Computed values

Lu2CrH6 [Fm-3m] was studied in r²SCAN, where its cell volume V (36 atoms) equals 313.6 Å³.
Within r²SCAN, Ba5Zr2P3 [P2_1/c] is found to have a cell volume V of 1686 Å³ and a number of atoms in the cell of 40.
Within PET-OMat-S (machine-learned potential), TaW4 [R-3m] is found to have a cell volume V (hexagonal axes) of 247.6 Å³, a number of atoms in the cell of 15 and a volume per atom of 16.51 Å³.
Within r²SCAN+D3(BJ)-ATM+SOC, Mo [Im-3m] is found to have a cell volume V of 31.03 Å³ and a number of atoms in the cell of 2.
Within PBE, CaCo9Cd2 [P4/mbm] is found to have a cell volume V (24 atoms) of 333.6 Å³.
Within LDA, Ga2S2Te [I4_1md] is found to have a cell volume V of 482.4 Å³, a number of atoms in the cell of 20 and a volume per atom of 24.12 Å³.
LiCaBN2 [I-4m2] was studied in PBEsol, where its cell volume V equals 159.1 Å³, its number of formula units Z equals 2 and its volume per atom equals 15.91 Å³.
Within RPBE, LiBaF3 [Pm-3m] is found to have a cell volume V of 69.90 Å³ and a number of atoms in the cell of 5.
Within r²SCAN+rVV10, LaMg2AsS5 [P-1] is found to have a cell volume V (Z = 2) of 391.1 Å³.
Within HSE06, FrAg2CuTeS [Cm] is found to have a cell volume V (12 atoms) of 440.9 Å³.
Within r²SCAN, antifluorite Li2S [Fm-3m] is found to have a cell volume V (Z = 4) of 184.3 Å³ and a volume per atom of 15.36 Å³.
Within r²SCAN+D3(BJ), InGaTe3 [Cmc21] is found to have a cell volume V (20 atoms) of 644.4 Å³.
Within PBEsol, ordered Hf0.5Ti0.5N [P6_3/mmc] is found to have a cell volume V of 83.65 Å³ and a number of atoms in the cell of 8.
Within HSE06, SrZnCl4 [I4_1/a] is found to have a cell volume V (Z = 4) of 620.4 Å³ and a volume per atom of 25.85 Å³.
SrCuSn2Si [I4mm] was studied in r²SCAN+rVV10, where its cell volume V equals 226.8 Å³ and its number of formula units Z equals 2.
Ta2S5 [Cmmm] was studied in r²SCAN, where its cell volume V (Z = 2) equals 344.4 Å³.
Within PET-MAD-S 1.6 (machine-learned potential), CuHg2InS4 [Cm] is found to have a cell volume V of 376.2 Å³ and a number of formula units Z of 2.
cubic perovskite BaNbO3 [Pm-3m] was studied in PBE, where its cell volume V equals 70.49 Å³ and its number of formula units Z equals 1.
Within PET-OMAD-S (machine-learned potential), Al3BP4 [P-43m] is found to have a cell volume V (Z = 1) of 143.9 Å³.
LiVSe3 [Cm] was studied in HSE06, where its cell volume V (Z = 2) equals 260.7 Å³ and its volume per atom equals 26.07 Å³.
Within r²SCAN, Zr5TaC6 [C2/m] is found to have a cell volume V (Z = 2) of 304.3 Å³.
SrPbPI [Pmm2] was studied in LDA, where its cell volume V (Z = 1) equals 163.3 Å³.
Ca3Ag6In5 [Immm] was studied in r²SCAN, where its cell volume V (28 atoms) equals 644.6 Å³.
Within r²SCAN, CsRuBr6 [F-43m] is found to have a cell volume V (32 atoms) of 1212 Å³.